LaAgSi (I4_1md) by PBEsol -> cell volume (12 atoms) 275.5 Å³
ordered In0.5Al0.5As0.25P0.5Sb0.25 (Pm) by PBEsol -> cell volume 204.2 Å³, number of atoms in the cell 8